| formula | space group | theory | mean linear thermal expansion coefficient at 300 K [10⁻⁶/K] | mean Grüneisen parameter at 300 K | heat capacity at constant pressure at 300 K [J/(mol K)] | entropy at 298.15 K [J/(mol K)] | lab value |
|---|---|---|---|---|---|---|---|
| Mo6SnPt | Pm-3 | PBEsol | 5.933 | 1.899 | 188.48 | 244.40 | - |
| Ge₄Te₃Se | R3m, No. 160 | PET-OMAD-S (machine-learned potential) | 17.20 | 1.269 | 198.32 | 345.12 | - |
| Rh₃NiSi₈ | Pm3̄m, No. 221 | PBEsol | 7.654 | 1.596 | 265.9 | 287.8 | - |
| bcc Cr | - | PET-OMAD-S (machine-learned potential) | 8.617 | 1.925 | 22.49 | 23.02 | linear thermal expansion coefficient = 6.2 10⁻⁶/K (273 to 373 K), Grüneisen parameter = 1.3, heat capacity = 23.3 J/(mol K) (300 K, bulk), standard entropy = 23.64 J/(mol K) (298 K) |